orthorhombic CaNi4O6 in Cmcm, orthorhombic; r2SCAN+U; volume of the unit cell (Z = 4): 432.5 Å³
příbramite (CuSbSe2) in Pnma, orthorhombic; r²SCAN; volume of the conventional unit cell: 384.1 Å³; number of atoms in the cell: 16
rhombohedral MgSnC2N4 in R-3m, rhombohedral; r²SCAN; unit cell volume (hexagonal axes, Z = 3): 318.5 Å³
cubic HgF2 in Fm-3m, cubic; MACE-MPA-0 (machine-learned potential); unit cell volume (12 atoms): 182.3 Å³
trigonal PbMg2SSe2 in P-3m1, trigonal; GGA-PBE; cell volume V: 136.7 Å³; number of formula units Z: 1
hexagonal Cu3Sn in P63/mmc, hexagonal; GGA-PBEsol; volume of the conventional unit cell: 110.8 Å³; number of formula units Z: 2
LuMg4Ga2 in Cmmm; r²SCAN; cell volume (Z = 2): 295.5 Å³
orthorhombic Hf4Zr2FeAs2 in Amm2, orthorhombic; SOGGA; cell volume V: 327.7 Å³; number of atoms in the cell: 18; volume per atom: 18.21 Å³
chalcopyrite CdGeAs2; LDA; cell volume V (Z = 4): 391.9 Å³
rhombohedral NaNbF6 in R-3, rhombohedral; optB86b-vdW; conventional cell volume (hexagonal axes, Z = 6): 696.5 Å³
OsCo5Ga6 in Immm; GGA-PBEsol; unit cell volume (Z = 2): 289.1 Å³
trigonal Ta2WMoCo8 in P3m1, trigonal; BEEF-vdW (remark: doubtful); cell volume V: 150.2 Å³; number of formula units Z: 1
Ti4C2SbAs in P-6m2; optB88-vdW; unit-cell volume: 114.6 Å³; number of formula units Z: 1
Sc4C3 in I-43d; HSE06+D3; cell volume: 354.8 Å³; number of atoms in the cell: 28
Ca3ScAu4 in P4/mmm; PET-MAD-S 1.6 (machine-learned potential); unit cell volume (Z = 1): 180.0 Å³
tetragonal Y2RhSi2 in P4/mbm, tetragonal; GGA-PBEsol; conventional cell volume: 186.0 Å³; number of formula units Z: 2
orthorhombic Sr2PtBi in Cmcm, orthorhombic; GGA-PBE; cell volume V (16 atoms): 521.8 Å³; volume per atom: 32.61 Å³
TaFeNi2 in I4/mmm; HSE; cell volume: 101.4 Å³; number of atoms in the cell: 8; volume per atom: 12.67 Å³
GdAu2In in Fm-3m; SevenNet-l3i5 (machine-learned potential); unit cell volume (16 atoms): 351.6 Å³
rhombohedral PbSn4Se5 in R-3m, rhombohedral; PET-MAD-S 1.6 (machine-learned potential); conventional cell volume (hexagonal axes, 30 atoms): 836.4 Å³
orthorhombic PdNiGe2 in Pmn21, orthorhombic; MACE-MPA-0 (machine-learned potential); volume of the unit cell: 121.2 Å³; number of atoms in the cell: 8; volume per atom: 15.15 Å³
tetragonal CaAgAs2 in P4/nmm, tetragonal; r²SCAN (remark: doubtful: it relaxed to a cell whose proportions differ from the given one's by over 8%); volume of the unit cell (8 atoms): 173.4 Å³; volume per atom: 21.68 Å³
tetragonal SrTiO3 in P4mm, tetragonal; GGA-PBEsol; unit cell volume: 59.01 Å³; number of atoms in the cell: 5; volume per atom: 11.80 Å³
orthorhombic IrCoRhAl4 in Amm2, orthorhombic; MACE-MPA-0 (machine-learned potential); volume of the conventional unit cell: 202.1 Å³; number of atoms in the cell: 14